Computed values

At the r2SCAN+rVV10 level, orthorhombic rubidium phosphide (RbP) [Pnma, #62] shows a mean atoms-in-molecules (AIM) basin volume for Rb of 28.6 Å3 and a mean atoms-in-molecules (AIM) basin volume for P of 30.8 Å3.
At the r2SCAN+U+rVV10 level, tetragonal Cl2 F2 Mn1 Tl2 [I4/mmm, #139] shows an average net Bader charge per Tl atom of 0.78 e, an average net Bader charge per Mn atom of 1.58 e, an average net Bader charge per Cl atom of -0.73 e and an average net Bader charge per F atom of -0.85 e.
At the r2SCAN+rVV10 level, Cmcm ScSi(111) on Fm-3m CaF2(110), fit 4 (remark: this method failed a lab check: work of separation) shows a work of separation W_sep of 0.665 J m-2.
At the r2SCANh level, orthorhombic tantalum nitride (Ta₃N₅) [Cmcm, #63] (on the r2SCAN structure) shows a calculated direct band gap of 2.45 eV.